Q: What does r2SCAN meta-GGA give for Mg23La6P in Fm-3m, #225?
A: The lattice vibrational entropy at 50 K is 96 J/(mol K), the lattice vibrational entropy at 100 K is 330 J/(mol K), the lattice vibrational entropy at 200 K is 729 J/(mol K), the lattice vibrational entropy at 298 K is 1002 J/(mol K), the lattice vibrational entropy at 600 K is 1509 J/(mol K) and the lattice vibrational entropy at 1000 K is 1887 J/(mol K).

Q: What does r2SCAN meta-GGA give for Sn4Ga2Mn6Tm in P6/mmm, #191?
A: The energy above the ground-state hull is 7 meV/atom, the density of states at the Fermi energy is 0.60 per eV per atom, the γ_bare is 18.3 mJ/(mol K²), the density is 7.90 g/cc and the total magnetic moment μ_tot excluding 4f electrons is 0.00 μB per formula unit.

Q: What does PBEsol+DMFT give for SnAuNi in I4/mmm, #139 (under uniaxial strain of -1.5% in the [100] direction)?
A: The Sommerfeld constant is 6.222 mJ/(mol K²).

Q: What does r2SCAN meta-GGA give for Sn4Zn3RhBa2 in P-4m2, #115?
A: The energy above the ground-state hull is 109 meV/atom, the cohesive energy Ec is 3.16 eV/atom, the density of states at the Fermi energy is 0.53 per eV per atom, the γ_bare is 12.6 mJ/(mol K²), the density is 6.93 g/cc and the formation energy with SOC is -0.462 eV/atom.

Q: What does PBEsol+SOC give for rock-salt ThC in Fm-3m?
A: The superconducting energy gap is 2.3 meV, the superconducting gap spread is 59 %, the λL is 71 nm, the superconducting coherence length is 17 nm, the electronic specific heat coefficient γ including electron-phonon enhancement is 6.9 mJ/(K² mol of formula units) and the total density of states at EF (spin up + spin down) is 0.77 per eV per atom.
In experiments on it, the Sommerfeld coefficient is 2.92 mJ/(mol K²).

Q: What does PBEsol+DMFT give for Fe3B in I-42m, #121?
A: The Sommerfeld constant is 43.08 mJ/(mol K²).

Q: What does r2SCAN meta-GGA give for Al3Ni5 in Cmmm, #65?
A: The energy above the ground-state hull is 0.0 meV/atom, the cohesive energy Ec is 4.81 eV/atom, the density of states at the Fermi energy is 0.47 per eV per atom, the γ_bare is 8.88 mJ/(mol K²) and the density is 6.85 g/cc.
Experiment gives it a density of 6.7 g/cm³.

Task: estimate the r2SCAN meta-GGA result for Mg2Y3Ca in P4/mmm, #123.
Answer: energy above the ground-state hull 52 meV/atom, cohesive energy Ec 3.00 eV/atom, density of states at the Fermi energy 1.08 per eV per atom, γ_bare 15.30 mJ/(mol K²) and density 3.17 g/cc

Task: estimate the r2SCAN meta-GGA result for Sc4CuC2 in Cmcm.
Answer: energy above the ground-state hull 99 meV/atom, cohesive energy Ec 5.47 eV/atom, density of states at the Fermi energy 0.48 per eV per atom, γ_bare 7.98 mJ/(mol K²) and density 3.95 g/cc

Task: estimate the r2SCAN meta-GGA result for Al3InSc4 in Pmma, #51.
Answer: energy above the ground-state hull 28 meV/atom, cohesive energy Ec 4.13 eV/atom, density of states at the Fermi energy 0.45 per eV per atom, γ_bare 8.56 mJ/(mol K²) and density 3.89 g/cc

Task: estimate the PBEsol+DMFT result for FeAlGe in P4/nmm (+6.75% shear strain between [110] and [001]).
Answer: Sommerfeld constant 4.863 mJ/(mol K²)

Task: estimate the r²SCAN+rVV10, harmonic, at constant volume result for B5AsP4 in I-4, #82.
Answer: harmonic phonon specific heat Cph at 298 K using the r2SCAN functional 149 J/(mol K)